{"formula": "monoclinic HfO2", "sg": "P21/c", "case": "C on O's site next to interstitial F", "xc": "hybrid DFT (HSE06)", "remark": "C_O–F_i(+4) can rearrange into a lower defect; C_O–F_i can rearrange into a lower defect; F_i can rearrange into a lower defect", "binding energy (positive if they attract) (C_O(+5) + F_i(-1) → C_O–F_i(+4)) [eV]": 2.89}
{"formula": "monoclinic zirconia", "sg": "P21/c", "case": "Cl_{O}-H_{i} associate", "xc": "hybrid DFT (HSE06)", "binding energy (positive if they attract) (Cl_O(+1) + H_i(+1) → Cl_O–H_i(+2)) [eV]": 0.06, "binding energy (positive if they attract) (Cl_O(+1) + H_i(-1) → Cl_O–H_i(0)) [eV]": 0.44, "binding energy (positive if they attract) (Cl_O(0) + H_i(-1) → Cl_O–H_i(-1)) [eV]": 0.37}
{"formula": "sinoite (disilicon dinitride oxide)", "case": "Al_{Si}-O_{N} associate", "xc": "DFT (r2SCAN)", "binding energy (positive if they attract) (Al_Si(-1) + O_N(+1) → Al_Si–O_N(0)) [eV]": 1.53}
{"formula": "β-Ga2O3", "sg": "C2/m", "case": "F on O's site next to S on O's site", "xc": "DFT (r2SCAN)", "remark": "the host may rearrange around F_O–S_O(+5); F_O–S_O(+5) may not be converged; S_O(+4) may not be converged; the host may rearrange around S_O(+4)", "binding energy (positive if they attract) (F_O(+1) + S_O(+4) → F_O–S_O(+5)) [eV]": -1.02}